According to HSE06+SOC, Ga0.25In0.75As/AlAs, (001) orientation, at the in-plane lattice constant of In0.3125Ga0.6875As has a conduction band step from the first layer to the second layer of 0.720 eV, a valence band step from the second layer to the first layer of 0.611 eV, a computed E_g(first layer) of 0.466 eV and a computed E_g(second layer) of 1.80 eV.